First-principles data

Ni9GaGe2 (P-3m1) was studied in r2SCAN+rVV10 (remark: another spin order may be lower), where its magnetic moment equals 1.47 μB/formula unit. Within DFT-PBE, ZrMnAl (Amm2) is found to have a net moment per formula unit of 0.87 μB. Within DFT-HSE06, Ca₂ClFeO₃ (P4/nmm) (remark: other calculations of this phase find no net moment) is found to have a net moment m per formula unit of 5.00 μ_B. Within r2SCAN+rVV10, Ag₄F₅Li (I4) is found to have a magnetic moment per formula unit of 0.00 μB. Ti2TaC3 (Immm) was studied in DFT-r2SCAN, where its net magnetic moment equals 0.00 μB per formula unit. Within r2SCAN+rVV10, H₄Mg₂Ni (I4̄2m) is found to have a net magnetic moment of 0.00 μB per formula unit. Mo₄NiZr₉ (P6₃/mmc) was studied in DFT-PBE, where its net moment per formula unit equals 0.00 μB. Within DFT-r2SCAN, Co₃Lu (Pm3̄m) is found to have a net moment of 3.77 μB/formula unit. Within DFT-PBEsol, CuIrSi₂ (C2/c) is found to have a net magnetic moment of 0.00 μB/formula unit. MgO₆Pa₂ (Immm) was studied in DFT-HSE06, where its total spin moment equals 0.00 μB/formula unit. FeRhSi2 (P4/mmm) was studied in DFT (LDA) (remark: another spin order may be lower), where its net moment per formula unit equals 0.78 μB. AlAuSi₂ (C2/m) was studied in DFT-r2SCAN, where its net moment equals 0.00 μB/formula unit. Within r2SCAN+rVV10, ZrSn2O4 (P21/c) is found to have a net moment per formula unit of 0.00 μB. Within HISS, Ga₄Mn₃ (R3̄m) (remark: another spin order may be lower) is found to have a magnetic moment per formula unit of 11.04 μB. Within r2SCAN+rVV10, LuRbS₂ (R3̄m) is found to have a total magnetic moment of 0.00 μB per formula unit. Within r2SCAN+rVV10, MnMo₂S₂Se₄ (Cc) is found to have a net magnetic moment of 0.00 μB/formula unit.